DFT results

formula  symmetry  method  remark  result
Ti2Rh2CoNi3  Fmmm  r²SCAN+rVV10  -  cell volume V (Z = 4) 393.0 Å³; volume per atom 12.28 Å³
Ca7SnN6  Ibam  r2SCAN  -  cell volume V (Z = 4) 943.6 Å³
Na2 Sn1 Te4 Th1  No. 10  r²SCAN+rVV10  -  cell volume V 262.3 Å³; number of atoms in the cell 8
Fe1 In1 Ir1 S5  No. 12  r²SCAN+rVV10  -  unit cell volume 2204 Å³; number of formula units Z 16
triiron tetraoxide  No. 4  r²SCAN+U  -  volume of the conventional unit cell (Z = 8) 607.6 Å³
O4 Si1 Sn1  No. 20  PBE  -  cell volume V 420.1 Å³; number of formula units Z 4; volume per atom 17.50 Å³
Sn2Te5  R-3m  r2SCAN  -  volume of the conventional unit cell (hexagonal axes, 21 atoms) 709.8 Å³; volume per atom 33.80 Å³
Cu6 La1 O1  No. 63  r²SCAN+rVV10  -  unit cell volume 461.1 Å³; number of formula units Z 4
Ga1 Sn1 Sr1  No. 194  r2SCAN  -  unit cell volume (Z = 4) 341.2 Å³
aluminum monophosphide  No. 136  LDA  -  volume of the unit cell (8 atoms) 168.8 Å³
Zr4CoAu  I422  PBEsol  -  unit-cell volume (12 atoms) 229.5 Å³
YAl2Ge2  P-3m1  PBE  -  volume of the unit cell 105.7 Å³; number of atoms in the cell 5
SrAg2C2O6  P-3  rev-vdW-DF2  -  cell volume 158.2 Å³; number of atoms in the cell 11; volume per atom 14.38 Å³
Rh5 Sn1  No. 65  PBEsol  doubtful: it relaxed to a cell whose proportions differ from the given one's by over 8%  volume of the unit cell 173.0 Å³; number of formula units Z 2
barium metaantimonate  No. 162  r2SCAN  -  volume of the conventional unit cell (9 atoms) 142.6 Å³
ordered Fe₃NiAs₀.₅P₁.₅  No. 6  PBEsol  -  cell volume V (12 atoms) 131.0 Å³; volume per atom 10.91 Å³